First-principles data

* C54 TiGe2 (Fddd): MS-PBEl conventional cell volume (Z = 8) 379.6 Å³